Calculated properties

| compound | symmetry | case | theory | result |
|---|---|---|---|---|
| Fe3Ge2Sn | P6/mmm | -1.5% uniaxial strain along [11-20] | SevenNet-l3i5 (machine-learned potential) | lowest optical phonon frequency at Γ (imaginary shown as negative) 45.30 cm-1 |
| GaLa2Ni | P4/mmm | - | MACE-MPA-0 (machine-learned potential) | lowest optical phonon frequency at Γ (imaginary shown as negative) 46.36 cm-1 |
| RbAu2PS4 | I222 | - | DFT-r2SCAN | lowest optical phonon frequency at Γ (imaginary shown as negative) 21.65 cm-1 |
| β-dimagnesium silicide | - | at 1.5 GPa | PET-MAD-S 1.6 (machine-learned potential) | lowest optical phonon frequency at Γ (imaginary shown as negative) 279.4 cm-1 |
| ordered ZnS0.25Se0.75 | P3m1 | at 6 GPa | PET-OMat-S (machine-learned potential) | lowest optical phonon frequency at Γ (imaginary shown as negative) 39.59 cm-1 |
| ordered Mg0.25Cd0.5Hg0.25Se | Pmm2 | - | PET-OMAD-S+D3(BJ) (machine-learned potential) | lowest optical phonon frequency at Γ (imaginary shown as negative) 21.43 cm-1; isotropic average of the lattice thermal conductivity tensor at 300 K 1.032 W m-1 K-1; average κL at 300 K (isotopically pure) 1.040 W m-1 K-1 |
| HfP2Sc | P4/mmm | - | DFT-HSE06 | lowest optical phonon frequency at Γ (imaginary shown as negative) 124.3 cm-1 |
| AgTiZn2 | Fm-3m | on the lattice of ZrAgZn2 | PBEsol+SOC | lowest optical phonon frequency at Γ (imaginary shown as negative) 118.7 cm-1 |
| Br4Cu2Zn | P-42m | - | DFT-HSE06 | lowest optical phonon frequency at Γ (imaginary shown as negative) 46.82 cm-1 |
| Cu2Sn2Sr | C2/m | - | DFT-HSE06 | lowest optical phonon frequency at Γ (imaginary shown as negative) 92.98 cm-1 |
| HfTaV4 | F-43m | - | DFT-PBEsol | lowest optical phonon frequency at Γ (imaginary shown as negative) 140.1 cm-1 |
| Ba2O6TaTl | Fm-3m | - | DFT-r2SCAN | lowest optical phonon frequency at Γ (imaginary shown as negative) -86.20 cm-1; average high-frequency dielectric constant 4.831; n∞ (orientational average) 2.198; double refraction (ne − no) 0.000 |
| Cu5Pb | R32 | - | DFT-HSE06 | lowest optical phonon frequency at Γ (imaginary shown as negative) 44.83 cm-1 |
| CaLiRbTe2 | I-4m2 | - | DFT-PBEsol | lowest optical phonon frequency at Γ (imaginary shown as negative) 35.09 cm-1; average high-frequency dielectric constant 4.618; n∞ (orientational average) 2.149; double refraction (ne − no) -0.023 |
| AgGaMg2O4 | I-42m | - | PET-OMAD-S (machine-learned potential) | lowest optical phonon frequency at Γ (imaginary shown as negative) 80.00 cm-1 |
| Sb2Zn | I4122 | on the lattice of CdSb2 | PET-OMat-S (machine-learned potential) | lowest optical phonon frequency at Γ (imaginary shown as negative) 39.16 cm-1 |